Computed values

Crystal, Space group, Theory, Result
strontium lead tin sulfide Sr₄PbSnS₆, #12, DFT-r2SCAN, unit cell volume 650.4 Å³; number of formula units Z 2; volume per atom 27.10 Å³
Cu2HgSnTeS3, Cm, DFT-r2SCAN, unit cell volume (16 atoms) 374.1 Å³